SnGe4Pb (P21, #4) was studied in PBE, where its unit cell volume (Z = 2) equals 353.0 Å³.
Within PBEsol, intermetallic NiCu6 (C2/m, #12) is found to have a unit cell volume (14 atoms) of 156.0 Å³ and a volume per atom of 11.14 Å³.
Within OFR2, Zr2TiSn (P4/mmm) is found to have a unit cell volume (4 atoms) of 81.56 Å³.
BeAs2 (beryllium arsenide) (P21/c, #14) was studied in r2SCAN, where its unit cell volume equals 463.2 Å³ and its number of atoms in the cell equals 24.
V2Si2O9 (Cm, #8) was studied in r2SCAN, where its unit cell volume equals 485.7 Å³ and its number of formula units Z equals 2.
Within PBEsol, Cu2ZnSnSe4 (copper zinc tin selenide) (I-42m, #121) is found to have a unit cell volume (Z = 2) of 363.5 Å³.
SnPb2Se2S (Fmm2, #42) was studied in MACE-MPA-0 (machine-learned potential), where its unit cell volume equals 682.5 Å³ and its number of atoms in the cell equals 24.
intermetallic TiPd3Zn4 (P4/mmm, #123) was studied in BEEF-vdW, where its unit cell volume (8 atoms) equals 120.6 Å³ and its volume per atom equals 15.08 Å³.
Within r2SCAN, TaSn2Ba3KO10 (I4mm, #107) is found to have a unit cell volume (34 atoms) of 501.8 Å³ and a volume per atom of 14.76 Å³.
Within r2SCAN, Ca2ThS3 (calcium thorium sulfide) (C2/m, #12) is found to have a unit cell volume (Z = 4) of 552.7 Å³.
cubic NbN was studied in PBE, where its unit cell volume (8 atoms) equals 86.39 Å³.
Li2MnCrS4 (lithium manganese chromium sulfide) (Pc, #7) was studied in PBE, where its unit cell volume equals 327.5 Å³, its number of formula units Z equals 2 and its volume per atom equals 20.47 Å³.
Within PBEsol, intermetallic CrReNi8 (P4/m, #83) is found to have a unit cell volume (10 atoms) of 107.6 Å³ and a volume per atom of 10.76 Å³.
1T-PtS2 (P-3m1) was studied in HSE06+D3, where its unit cell volume (Z = 1) equals 55.39 Å³.
Ca3PbF8 (calcium lead fluoride) (P4/mmm, #123) was studied in r2SCAN, where its unit cell volume equals 172.1 Å³, its number of formula units Z equals 1 and its volume per atom equals 14.34 Å³.
MgSc2Ni (P4/mmm) was studied in PBEsol, where its unit cell volume equals 76.84 Å³ and its number of atoms in the cell equals 4.